ScSr$_{2}$S$_{3}$ in #164; r²SCAN; 3d-projected electron count per Sc site in the occupied bands: 1.8; 3p-projected electron count per S site in the occupied bands: 5.2; normalized first moment of the occupied S 3p projected density of states about E$_{F}$: -4.48 eV
MnYFrSe$_{3}$ in #63; r2SCAN+rVV10; formation energy relative to the convex hull: 0.0 meV/atom; crystal density: 5.41 g/cm³; DFT+SOC formation energy: -1.677 eV per atom
SiC in #40; MACE-MPA-0 (machine-learned potential); formation enthalpy: 0.6 eV per atom; vs experimental value: SiC (β, F-43m): formation enthalpy -66.88 kJ/mol, or -0.3466 eV/atom (298 K)
HgRb$_{4}$Sb$_{2}$ in #166; r2SCAN+rVV10; computed band gap: 1.0 eV
Zn$_{2}$PdY in #63; r²SCAN; zinc electric field gradient (V$_{zz}$): -2.36 ×10²¹ V/m²; asymmetry parameter of the electric field gradient at Zn: 0.82; magnitude of the Zn quadrupole coupling constant: 6.96 MHz; position of the highest-frequency peak in the zinc NQR spectrum: 1.90 MHz
CuPdMg in #156; r²SCAN; average volume per atom: 14 Å³/atom
BiSb2Se5 in P2/c; r2SCAN+rVV10; average volume per atom: 28 Å³/atom
spinel Cd$_{2}$SiO$_{4}$; r2SCAN+rVV10; shear modulus: 61 GPa; modulus of elasticity in tension: 165 GPa
IrC$_{3}$O$_{3}$Cl in #28; HSE06 with spin-orbit coupling; bandgap calculated using HSE06 with SOC: 1.45 eV; HSE06 spin splitting at the valence band maximum: 84 meV; HSE06 k-linear spin-splitting coefficient at the VBM: 1.33 eV Å; Rashba contribution to the spin texture at the valence band edge (HSE06): 52 %; proportion of spin along one axis at the top of the valence band (HSE06 functional): 100 %; HSE06 overall share of valence-band-edge spins along a single axis: 100 %
PtGeS in P213; r²SCAN; germanium electric field gradient (V$_{zz}$): 13.2 ×10²¹ V/m²; asymmetry parameter of the electric field gradient at Ge: 0.00; magnitude of the Ge quadrupole coupling constant: 62.6 MHz; position of the highest-frequency peak in the germanium NQR spectrum: 10.4 MHz; sulfur electric field gradient (V$_{zz}$): 0.27 ×10²¹ V/m²; asymmetry parameter of the electric field gradient at S: 0.00
CuLiO$_{2}$ in #62; PBE0; computed minimum vertical gap between the valence and conduction bands: 3.71 eV; crystal density: 3.42 g/cm³
Ga$_{9}$ZrY$_{2}$ in #123; r²SCAN; C$_{11}$: 143 GPa; C$_{12}$: 52.3 GPa; C$_{13}$: 52.0 GPa; C$_{33}$: 141 GPa; C$_{44}$: 36.1 GPa; C$_{66}$: 35.1 GPa
Pm-3m ScAl3(100) on C2/m Al2O3(100); r2SCAN+rVV10 (remark: this method failed a lab check: work of separation); separation work: 0.76 J m-2
C2ZnN2Se2 in C2/m, at 0.5 GPa; DSH; computed band gap: 3.3 eV
InCd$_{2}$CuS$_{4}$ in #121, (001) slab, terminated by half a plane of Cd, with 2 S beneath, from the bulk band edges; r²SCAN; surface ionization potential: 4.7 eV
AgC4N3 in Ima2, Ge substituting for N (site 1 of 2), 1 in 12; DD-RSH-CAM; computed energy gap between occupied and unoccupied states: 2.119 eV; total spin moment m$_{s}$ of the cell: 1 Bohr magnetons; maximum site-projected spin moment: 0.075 Bohr magnetons
AgFe$_{13}$Pr$_{6}$ in #140; r²SCAN; 5d-projected electron count per Pr site in the occupied bands: 2.5; normalized first moment of the occupied Pr 5d projected density of states about E$_{F}$: -1.41 eV; 3d-projected electron count per Fe site in the occupied bands: 6.7; normalized first moment of the occupied Fe 3d projected density of states about E$_{F}$: -2.54 eV; 4d-projected electron count per Ag site in the occupied bands: 9.7; normalized first moment of the occupied Ag 4d projected density of states about E$_{F}$: -5.01 eV
Fe$_{4}$RuTi$_{5}$ in #123, (110) slab, thickness t = 8.3 Å; PBEsol; E$_{surf}$: 2.8 J m-2
Mo$_{5}$V in #65; r²SCAN; 3d-projected electron count per V site in the occupied bands: 3.8; normalized first moment of the occupied V 3d projected density of states about E$_{F}$: -1.87 eV; 4d-projected electron count per Mo site in the occupied bands: 5.2; normalized first moment of the occupied Mo 4d projected density of states about E$_{F}$: -2.77 eV
Y3PdAl3Si2 in P-62m; HSE06; average volume per atom: 19 Å³/atom
Cd$_{3}$Be$_{3}$S$_{5}$Se in #156; PET-OMAD-S (machine-learned potential); lowest zone-center optical phonon frequency (negative if imaginary): 27.86 cm-1; average κ$_{L}$ at 300 K: 5.189 W/mK; 300 K lattice thermal conductivity (LTC) transverse to the c axis: 6.503 W/mK; c-axis lattice thermal conductivity at 300 K: 2.562 W/mK; isotopically pure lattice thermal conductivity κ$_{pure}$ at 300 K, averaged over x, y and z: 5.398 W/mK
MnRaF$_{6}$ in #166; HSE06; computed minimum vertical gap between the valence and conduction bands: 5.36 eV; computed electronic band gap E$_{g}$ with SOC included: 5.36 eV
Fm-3m NaBr(100) on Pa-3 RuSe2(100); r2SCAN+rVV10 with HSE06 band edges; valence band lineup (NaBr measured from RuSe$_{2}$): -1.84 eV; conduction band lineup (NaBr measured from RuSe$_{2}$): 2.27 eV
AgPdV$_{3}$ in #107; r²SCAN; magnetic moment: 0.0 μB per atom
ReTb$_{3}$O$_{7}$ in #38; r²SCAN (remark: The state that began with all its spins parallel lies 131 meV per spin above this order in r2SCAN, which is far more than in the model. So its spins don't follow the model, and none of these values can be relied on); Weiss temperature neglecting the 4f magnetic moments: -216 K
Hg$_{4}$SeS$_{3}$ in #154; r2SCAN+rVV10; crystal density: 8.30 g/cm³; energy relative to competing phases: 5 meV/atom; cohesive energy E$_{c}$: 2.10 eV per atom
Pt$_{3}$Rh in #139; r²SCAN; N(E$_{F}$) with SOC: 1.30 per eV per atom; binding energy per atom relative to free atoms (SOC included): 5.20 eV per atom
LiMoO$_{6}$As in #4; r²SCAN; effective mass of electrons: 2.70 m₀
C12Cl8N4S2 in C2/m, at 1 GPa; HISS; computed band gap: 1.5 eV
LuCdF5 in Cc; PBE0; low-frequency dielectric constant: 10
spinel In$_{5}$AgS$_{8}$, at a temperature of 300 K; r²SCAN; third-order force as a percentage of the second-order force for classical thermal displacements: 20; 100 × τ$_{4ph}$⁻¹/τ$_{total}$⁻¹ for heat-carrying modes: 11; off-diagonal contribution to lattice thermal conductivity in percent: 11
Ag$_{2}$Sc$_{7}$Te$_{2}$ in #44; r²SCAN; C$_{11}$: 94.5 GPa; C$_{12}$: 63.0 GPa; C$_{13}$: 55.1 GPa; C$_{22}$: 122 GPa; C$_{23}$: 47.5 GPa; C$_{33}$: 109 GPa